| crystal | symmetry | method | result |
|---|---|---|---|
| TaW2Mo2C5 | P3m1 | r2SCAN | cell volume (10 atoms) 105.8 Å³ |
| C₁₈H₁₀Cl₂ | P1̄ | r²SCAN+rVV10 | unit cell volume (Z = 2) 610.2 Å³; volume per atom 10.17 Å³ |
| KZnP | P6₃/mmc | r2SCAN | volume of the unit cell 144.8 Å³; number of atoms in the cell 6 |
| Ba₄Ir₄Ga₂SiGe | I4mm | r2SCAN | cell volume V 646.3 Å³; number of formula units Z 2 |